First-principles data

LiAsF6 (lithium hexafluoroarsenate) (R-3) by DFT-r2SCAN => conventional cell volume (hexagonal axes, Z = 3) 276.7 Å³, volume per atom 11.53 Å³
LiCu2VSe2S2 (P2) by DFT-HSE06 => unit cell volume 186.5 Å³, number of formula units Z 1, volume per atom 23.31 Å³
Mg4Te3Se (P-4m2) by r2SCAN+rVV10 => unit cell volume 251.6 Å³, number of formula units Z 1
SnO2 (P6322) by PET-OMat-S (machine-learned potential) => unit cell volume 296.5 Å³, number of formula units Z 4
YCr2SbO8 (P21) by r2SCAN+U => volume of the conventional unit cell (24 atoms) 326.4 Å³
LaNiIn4 (Cmcm) by DFT-r2SCAN => unit-cell volume (Z = 4) 551.5 Å³
Ba3Ca (P-6m2) by DFT-r2SCAN => unit cell volume 236.8 Å³, number of formula units Z 1, volume per atom 59.20 Å³
Ti3NbMo5 (Imm2) by DFT-PBEsol => unit-cell volume (18 atoms) 281.8 Å³
ScZrRuIr (F-43m) by DFT-r2SCAN => cell volume (16 atoms) 271.6 Å³, volume per atom 16.98 Å³
TaRhPt (P63/mmc) by OFR2 => cell volume 92.33 Å³, number of formula units Z 2
EuHg (R-3m) by DFT-r2SCAN => volume of the conventional unit cell (hexagonal axes, Z = 3) 196.6 Å³, volume per atom 32.76 Å³
V4WC4N (R-3m) by r2SCAN+rVV10 => conventional cell volume (hexagonal axes, Z = 3) 274.0 Å³
half-Heusler HfPtSn by DFT-r2SCAN => unit cell volume 254.6 Å³, number of atoms in the cell 12
Ni4Sn3In (Cm) by DFT-PBEsol => unit cell volume (Z = 2) 269.1 Å³
ordered Ga0.5Al0.5P (P3m1) by DFT-PBEsol => unit cell volume (12 atoms) 243.5 Å³
sillenite Bi12GeO20 by r2SCAN0 => cell volume V 1042 Å³, number of atoms in the cell 66
HgMnH6 (C2/m) by rev-vdW-DF2 => unit cell volume (Z = 2) 162.6 Å³
Sc2Si2N4Se (P4/n) by r2SCAN+rVV10 => cell volume (Z = 4) 540.7 Å³
Rb3Li2I5 (Immm) by PBEsol+D3(BJ) => volume of the unit cell 694.8 Å³, number of formula units Z 2
KHf3O2 (Immm) by DFT-r2SCAN => cell volume V 422.4 Å³, number of atoms in the cell 24
FeSn2 (P6222) by DFT-r2SCAN => unit-cell volume (Z = 6) 353.0 Å³, volume per atom 19.61 Å³
Y2C3 (I-43d) by DFT-PBEsol => cell volume 539.7 Å³, number of atoms in the cell 40, volume per atom 13.49 Å³
MoSiC2 (Ima2) by DFT-PBE => cell volume V (32 atoms) 376.7 Å³
Ir2Al3 (P-3m1) by MACE-MPA-0 (machine-learned potential) => volume of the conventional unit cell 79.25 Å³, number of atoms in the cell 5
Sb2O3 (antimony(III) oxide) (Pnma) by DFT-PBE => unit cell volume (Z = 4) 411.2 Å³
Ag2InO4 (I41/a) by SG4 => cell volume (28 atoms) 332.2 Å³
KTaO3 (KTO) (Pm-3m) by MACE-MPA-0 (machine-learned potential) => unit cell volume (Z = 1) 65.48 Å³
tetragonal GeS2 (I-42d) by DFT-PBEsol => unit cell volume (12 atoms) 280.5 Å³
Ag6SnBi (P4/mmm) by mBEEF => volume of the conventional unit cell (Z = 1) 156.1 Å³
TiVPt2Se8 (P2/m) by rVV10 => volume of the unit cell 266.5 Å³, number of atoms in the cell 12
Ga4P3N (P-43m) by CHGNet 0.3.0 (machine-learned potential) => unit cell volume (8 atoms) 146.5 Å³, volume per atom 18.31 Å³
SrCaAu4Sn4 (P4mm) by DFT-r2SCAN => volume of the conventional unit cell 247.0 Å³, number of formula units Z 1, volume per atom 24.70 Å³